First-principles data

## CsTl(IO₃)₂ [R3m]
DFT-r2SCAN results
magnetization M: 0.00 μB per atom

## AgSrF₄ [I4/mcm]
DFT-PBE results
magnetization M: 0.00 μB per atom

## KNa₂Au₃As₂ [R3̄m]
DFT-r2SCAN results
magnetization M: 0.00 μB per atom

## YCrBr [P3̄m1]
r²SCAN+rVV10 results
magnetization M: 0.00 μB per atom

## germanous oxide [R3m]
r²SCAN+rVV10 results
magnetization M: 0.00 μB per atom

## SbAsO₄ [P2₁/m]
r²SCAN+rVV10 results
magnetization M: 0.00 μB per atom

## ZnCrF₅ [C2/c]
r²SCAN+U results
remark: the magnetic order is undecided
magnetization M: 0.43 μB per atom

## MoRuP [Pnma]
DFT-r2SCAN results
magnetization M: 0.00 μB per atom

## Ag₅Cu₃S₄ [R3̄m]
DFT-r2SCAN results
magnetization M: 0.00 μB per atom

## AgBrF [P4/mmm]
optB86b-vdW results
magnetization M: 0.00 μB per atom

## SrCrP [P4/nmm]
DFT-r2SCAN results
magnetization M: 0.00 μB per atom

## RbAgHg₂I₆ [P1]
r²SCAN+rVV10 results
magnetization M: 0.00 μB per atom

## HfV₆Sn₂Ge₄ [P6/mmm]
DFT-r2SCAN results
magnetization M: 0.00 μB per atom

## permanganate of potash [I4₁/a]
r²SCAN+U results
magnetization M: 0.00 μB per atom

## Sr₃Au₂O₆ [P1]
DFT-r2SCAN results
magnetization M: 0.00 μB per atom

## Cs₂OsO₄ [I4̄2d]
DFT-r2SCAN results
magnetization M: 0.00 μB per atom